DFT results

| compound | space group | method | remark | undoped Seebeck coefficient (600 K) [μV/K] | undoped Seebeck coefficient (900 K) [μV/K] |
|---|---|---|---|---|---|
| Ba2Ca2BiPO | I4mm | r2SCAN with spin–orbit coupling | The undoped crystal's own electrons and holes change the coefficient by 10 μV/K or more up to 10¹⁸ per cm³ at 300 K, up to 10¹⁹ at 600 K and up to 10¹⁹ at 900 K, and the second set's often at heavier doping and lower temperature too. Those values hang on the gap, and on giving electrons and holes the same relaxation time. r2SCAN usually makes a gap too narrow. HSE06 gives these bands a gap of 0.37 eV | -9 | -7 |